Task: estimate the DFT-r2SCAN result for Pt5Ga2Al (Pbam).
Answer: enthalpy of formation -0.71 eV atom⁻¹

Task: estimate the r2SCAN+rVV10 result for a Ca3SiO(100)/KAuO2(011) stack.
Answer: work of separation 1.44 J/m² and closest atomic contact across the interface 2.25 Å

Q: What does DFT-HSE06 give for SnCu3O4 (Pc)?
A: The net magnetic moment μ is 0.13 Bohr magnetons per atom.

Task: estimate the dielectric-dependent PBE0 result for the amorphous Si0.8In0.2O1.16N0.5/GaN insulator-semiconductor interface (remark: a learned potential made the glass).
Answer: calculated band-gap energy of the gate insulator 5.260 eV

Task: estimate the r2SCAN+SOC result for conduction-band electrons in scheelite-type SrCrO4.
Answer: (PF/τ)_max (300 K) 9.7 ×10¹⁰ W/(m K² s), (PF/τ)_max (600 K) 20 ×10¹⁰ W/(m K² s) and (PF/τ)_max (900 K) 24 ×10¹⁰ W/(m K² s)

Task: estimate the DFT-HSE06 result for cubic Mn3B7O13Br (120° spin configuration).
Answer: calculated band gap Eg 4.79 eV

Q: What does r2SCAN+rVV10 give for As2Te2S (P-1) (at 300 K)?
A: The third-order anharmonic force in classically sampled thermal configurations as a percent of the harmonic force is 19, the percentage contribution of four-phonon processes to the scattering of heat-carrying phonons is 11 and the off-diagonal contribution to lattice thermal conductivity in percent is 6.

Q: What does r2SCAN+rVV10 give for Gd2SbI2 (P-3m1)?
A: The nearest-neighbour Gd–Sb distance is 3.04 Å and the nearest-neighbour Gd–I distance is 3.18 Å.